Calculated properties

Sn2GePb in Pm, No. 6
functional: rev-vdW-DF2
unit cell volume: 413.1 Å³
number of atoms in the cell: 12
volume per atom: 34.42 Å³

Rh5Pt2 in I4/mmm
functional: GGA-PBEsol
unit cell volume: 195.2 Å³
number of formula units Z: 2

TaOsSb in F-43m, No. 216
functional: r²SCAN
unit cell volume (12 atoms): 237.6 Å³

KAuTeSe2 in C2/c
functional: r²SCAN
unit cell volume (Z = 4): 621.3 Å³
volume per atom: 31.06 Å³

In7N2P4As in R3m, No. 160
functional: r2SCAN+rVV10
unit cell volume (hexagonal axes): 957.2 Å³
number of formula units Z: 3
volume per atom: 22.79 Å³

ordered TiGa0.25Al0.75 in Pmmm, No. 47
functional: r²SCAN
unit cell volume (8 atoms): 127.2 Å³

Ca3Ni7Si4 in Pnnm
functional: GGA-PBE
unit cell volume (Z = 2): 418.9 Å³

Ho4Zn5Ge6 in Cmc2_1, No. 36
functional: r²SCAN
unit cell volume (60 atoms): 1172 Å³

Rb3Sc2AlSb3H3 in R3, No. 146
functional: HSE
unit cell volume (hexagonal axes, 36 atoms): 1086 Å³

MnPt2Zn2Al2 in R-3m, No. 166
functional: r²SCAN
unit cell volume (hexagonal axes, 21 atoms): 320.5 Å³

HfZrSi2 in Cmmm, No. 65
functional: PET-OMAD-S (machine-learned potential)
unit cell volume: 138.7 Å³
number of formula units Z: 2
volume per atom: 17.33 Å³

Nb2SnSSe5 in P3m1
functional: HSE06+D3(BJ)
unit cell volume: 190.1 Å³
number of atoms in the cell: 9

WN2Cl4 in I4/m
functional: r2SCAN+U+rVV10
unit cell volume (Z = 2): 312.9 Å³

K6B2As3P in P1, No. 1
functional: BEEF-vdW
unit cell volume: 385.4 Å³
number of atoms in the cell: 12

CuAlSn2 in C2
functional: r²SCAN
unit cell volume (160 atoms): 3899 Å³

Li2TaNbO6 in Imm2
functional: MACE-MPA-0 (machine-learned potential)
unit cell volume (20 atoms): 257.6 Å³